DFT-LDA gives CaZn5 [P6/mmm] a unit cell volume (Z = 1) of 95.29 Å³.
PET-MAD-S 1.6 (machine-learned potential) gives W3AgS3 [P6_3/m] a unit-cell volume of 253.5 Å³ and a number of atoms in the cell of 14.
BEEF-vdW predicts that Zr3Sn [I-4] has a volume of the conventional unit cell (Z = 8) of 755.2 Å³.
r2SCAN meta-GGA gives Ca5In2Pb13 [P4/m] a cell volume V (20 atoms) of 584.2 Å³.
r2SCAN meta-GGA gives Cu3BiS4 [I-42m] a unit cell volume of 323.2 Å³ and a number of atoms in the cell of 16.
r2SCAN meta-GGA predicts that Sr2Bi3 [I4/mmm] has a volume of the conventional unit cell (10 atoms) of 373.1 Å³ and a volume per atom of 37.31 Å³.
r2SCAN meta-GGA gives EuMgHF3 [Cmc21] a conventional cell volume (24 atoms) of 310.6 Å³.
r2SCAN meta-GGA predicts that IrPt2Ge4 [C2/m] has a unit cell volume (Z = 2) of 237.7 Å³ and a volume per atom of 16.98 Å³.
vdW-DF2 predicts that CeSi [Pnma] has a volume of the unit cell of 206.3 Å³ and a number of formula units Z of 4.
r2SCAN meta-GGA gives LiRh2Sn [Fm-3m] a cell volume (16 atoms) of 231.8 Å³ and a volume per atom of 14.49 Å³.
GGA-PBE predicts that ZnBi2TiO6 [R3] has a cell volume V (hexagonal axes) of 404.4 Å³ and a number of atoms in the cell of 30.
GGA-PBEsol predicts that Nb2O5 [P2/m] has a volume of the conventional unit cell (7 atoms) of 96.07 Å³.